Computed values

## C₁₄H₁₀N₂Se [C2/c, #15]
r2SCAN+rVV10 results
hole effective mass at 8° from the normal to the bc plane: 3.2 m0
effective mass of holes in the b direction: 13 m0
mh at 8° to [001]: 14 m0

## Al₃YC₃ [P6₃/mmc, #194]
r2SCAN results
ratio of bulk to shear moduli (K/G): 1.14
longitudinal speed of sound: 9.64 km/s
transverse sound velocity: 6.12 km/s
Debye-averaged speed of sound: 6.73 km/s
Debye temperature: 863 K
minimal lattice thermal conductivity (k_min): 2.3 W/mK

## BaP₂ [P2₁/c, #14], conduction electrons
r2SCAN + spin-orbit coupling results
remark: The undoped crystal's own electrons and holes change the coefficient by 10 μV/K or more up to 10¹⁹ per cm³ at 900 K, and the second set's often at heavier doping and lower temperature too. Those values hang on the gap, and on giving electrons and holes the same relaxation time. r2SCAN usually makes a gap too narrow. HSE06 gives these bands a gap of 1.12 eV
thermoelectric power (TEP) at room temperature with doping of 1e+18 per cubic centimetre: -425 uV/K
thermoelectric power (TEP) at room temperature with doping of 1e+19 per cubic centimetre: -233 uV/K
thermoelectric power (TEP) at room temperature with doping of 1e+20 per cubic centimetre: -80 uV/K
thermoelectric power (TEP) at room temperature with doping of 1e+21 per cubic centimetre: -44 uV/K

## Ga4Sb3P [P-43m]
r2SCAN results
formation energy from the elements: -0.3 eV/atom

## Nb/GaP(110) interface
r2SCAN results
interfacial energy γ: -0.25 J m-2

## C₁₆H₁₄N₄O₂ [P1̄, #2]
r2SCAN+rVV10 results
electron effective mass mn* (density of states): 11 m0
effective density of states for electrons at room temperature: 9.2e+20 cm^-3
energy distance from the lowest conduction band to the next: 0.12 eV
effective mass (holes): 29 m0
density-of-states mass md* for holes: 13 m0
effective valence band density of states (300 K): 1.2e+21 cm^-3

## Rh₆ScGe₄ [P6̄m2, #187]
r2SCAN results
Sc 3d projected DOS at the Fermi level (states/eV per Sc atom): 0.45
Rh 4d projected DOS at the Fermi level (states/eV per Rh atom): 0.42
Ge 4s projected DOS at the Fermi level (states/eV per Ge atom): 0.049
Ge 4p projected DOS at the Fermi level (states/eV per Ge atom): 0.14

## RbGeSbBr₆ (112̄0) surface [P312, #149], film thickness 10.8 Å
SevenNet-0 (machine-learned potential) results
surface energy: 0.1 J m-2

## YPt5Al2 [I4/mmm]
HSE06 results
lowest zone-center optical phonon frequency (negative if imaginary): 74.96 cm-1

## ordered ZnSnAs₁.₅P₀.₅ [C2, #5], O dopant on a P site
r2SCAN+rVV10 with HSE06 band edges results
remark: further charges may be stable
ZPL for capture of a valence-band hole (initial charge state 0): 0.55 eV
Franck–Condon relaxation energy on hole trapping by the 0 charge state: 0.14 eV
mean phonon energy ħω for hole capture at q = 0: 24 meV
lower bound on the Huang–Rhys factor S for hole capture in charge state 0: 6.0
classical energy barrier for hole capture by multiphonon emission at charge 0: 0.30 eV
peak emission energy Eem for hole capture at charge 0 (if radiative): 0.41 eV

## CuPtZr₂ [P2₁/m, #11]
r2SCAN results
calculated E_gap: 0.0 eV

## Sc2Br2Cl [C2/m]
r2SCAN results
calculated minimum vertical gap between the valence and conduction bands: 1.00 eV

## V₃Cu₅TlO₁₃ [P1̄, #2]
r2SCAN results
calculated minimum vertical gap between the valence and conduction bands: 0.98 eV
calculated Eg (with SOC): 0.98 eV

## Fe₁₃Ge₂ [P1̄, #2]
PBEsol results
average phonon-limited current spin polarization: 71 %
maximum current spin polarization in any direction (electron–phonon scattering only): 76 %
magnitude of the average transport spin polarization (electron–phonon scattering only): 71 %
ρph(300 K) along the most conductive axis: 20.48 μΩ cm

## Cr2O3 [R-3c], at 300 K
r2SCAN+U results
single-grain lattice thermal conductivity κl (a axis, 100 nm grain): 24 W/mK
grain-interior phonon thermal conductivity parallel to b at 100 nm grain size: 24 W/mK
phonon thermal conductivity in the c direction inside one 100 nm grain: 28 W/mK

## PtMnMgO₆ [P3̄1c, #163]
r2SCAN results
d(log moment)/d(log volume): 1.04
inverse volume compressibility: 201 GPa

## PtCs₅Sb₂ [R3̄m, #166]
r2SCAN+rVV10 results
formation energy from the elements: -0.5 eV/atom

## a-Al₀.₉Mg₀.₁O₀.₅₈N₀.₅₈
r2SCAN+rVV10 results
remark: a learned potential made the glass; this method failed its lab check; its conductivities tend to be low
AF thermal conductivity at 100 K: 0.576 W/mK
AF thermal conductivity at 150 K: 0.921 W/mK
AF thermal conductivity at 200 K: 1.18 W/mK
AF thermal conductivity at 250 K: 1.37 W/mK
AF thermal conductivity at 400 K: 1.68 W/mK
AF thermal conductivity at 500 K: 1.78 W/mK

## GeS₂ [P4₂/nmc, #137]
r2SCAN+rVV10 results
energy above the convex hull: 26 meV atom⁻¹
E_coh: 3.78 eV/atom
theoretical density: 3.42 g/cm3
lab value: GeS2 (orthorhombic, Fdd2): density 3.01 g/cm³; GeS2 (phase not stated): cohesive energy 3.63 eV per atom (heats of formation)

## InDy₃C [Pm3̄m, #221]
r2SCAN results
Bader partial charge averaged over Dy sites: 1.47 e
Bader partial charge averaged over In sites: -2.18 e
Bader partial charge averaged over C sites: -2.23 e

## MgV₄O₂₀P₄ [P1̄, #2]
HSE06 results
calculated E_gap: 2.4 eV

## NbAgS₃ [Cmcm, #63]
r2SCAN + spin-orbit coupling results
remark: The undoped crystal's own electrons and holes change the coefficient by 10 μV/K or more up to 10¹⁹ per cm³ at 300 K, up to 10²⁰ at 600 K and up to 10²⁰ at 900 K, and the second set's often at heavier doping and lower temperature too. Those values hang on the overlap, and on giving electrons and holes the same relaxation time. r2SCAN can close a real gap. HSE06 gives these bands a gap of 0.29 eV
S_undoped(300 K): 18 uV/K
S_undoped(600 K): 22 uV/K
S_undoped(900 K): 25 uV/K

## Cu₂LaBaAs₂ [P3̄m1, #164]
r2SCAN results
mean imaginary dielectric constant ε₂ due to interband transitions at wavelengths of 800 to 2500 nm: 4.0

## C₈H₁₄B₂F₈N₂ [P2₁/c, #14]
r2SCAN+rVV10 results
2p-projected electron count per C site in the occupied bands: 2.9
centre of gravity of the occupied C 2p states with respect to the top of the valence band: -3.44 eV
1s-projected electron count per H site in the occupied bands: 0.7
centre of gravity of the occupied H 1s states with respect to the top of the valence band: -3.80 eV
2p-projected electron count per B site in the occupied bands: 0.8
centre of gravity of the occupied B 2p states with respect to the top of the valence band: -4.41 eV

## Al₆Au₂Pd [Immm, #71]
r2SCAN results
formation energy from the elements: -0.5 eV/atom

## Sc₂S₃ (101̄0) surface [P6₃/m, #176]
r2SCAN results
surface IP: 5.8 eV

## VUTlO₆ [C2, #5]
r2SCAN results
energy above the convex hull: 23 meV atom⁻¹
E_coh: 5.84 eV/atom
theoretical density: 5.88 g/cm3
spin-orbit-corrected formation energy per atom: -2.581 eV/atom

## Ag₃PS₄ [Pmn2₁, #31]
r2SCAN + spin-orbit coupling results
relaxation-time-normalized electrical conductivity of the undoped crystal parallel to the a axis at 900 K: 0.00055 ×10¹⁸ per Ω m s
b-axis electrical conductivity per relaxation time σ/τ of the undoped material at 900 K: 0.00042 ×10¹⁸ per Ω m s
σc/τ (undoped, 900 K): 0.00032 ×10¹⁸ per Ω m s

## ZrCu₂STe₂ [C2/m, #12]
MS-B86bl results
remark: doubtful: it includes the strain energy of another functional's geometry
formation energy from the elements: -0.7 eV/atom

## Rh₂LaSi₂ [I4/mmm, #139]
isotropic Eliashberg theory in r2SCAN results
Tc obtained from the isotropic Eliashberg equations with the r²SCAN functional: 0.6 K

## TaO₂(100) [P4₂/mnm] grown on Cu₃Sn(100) [Pmmn]
r2SCAN+rVV10 results
work of separation per unit area: 0.91 J m-2
closest atomic contact across the interface: 2.11 angstrom
contact potential difference Φ(TaO₂) − Φ(Cu₃Sn): 0.15 eV

## CoPb₂TeO₆ [R3̄, #148]
r2SCAN+U results
me* (∥ ab): 0.74 m0
electron effective mass along [001]: 0.51 m0